{"compound": "NiAl", "space_group": "R-3m, no. 166", "method": "LAK", "volume of the unit cell (hexagonal axes) [Å³]": 75.31, "number of atoms in the cell": 6}
{"compound": "ZrNiGe", "space_group": "P6_3mc, no. 186", "method": "SevenNet-0 (machine-learned potential)", "unit cell volume (Z = 2) [Å³]": 96.36}
{"compound": "Ti2TaGe3", "space_group": "P2/m, no. 10", "method": "MACE-MPA-0 (machine-learned potential)", "cell volume (Z = 1) [Å³]": 96.93}
{"compound": "Na6PbO5", "space_group": "I4mm", "method": "DFT-r2SCAN", "conventional cell volume (24 atoms) [Å³]": 327.7}
{"compound": "SrIn2P2", "space_group": "R-3m, no. 166", "method": "PET-OMat-S+D3(BJ) (machine-learned potential)", "conventional cell volume (hexagonal axes, Z = 3) [Å³]": 387.8}
{"compound": "rock-salt GaTe", "space_group": "Fm-3m", "method": "PET-MAD-S 1.6 (machine-learned potential)", "conventional cell volume [Å³]": 201.4, "number of formula units Z": 4, "volume per atom [Å³]": 25.17}
{"compound": "Sr2TiPbO6", "space_group": "Fm-3m, no. 225", "method": "rSCAN", "cell volume (40 atoms) [Å³]": 537.1}
{"compound": "Mg2HfAs", "space_group": "P4/nmm", "method": "r²SCAN+rVV10", "conventional cell volume [Å³]": 162.2, "number of atoms in the cell": 8}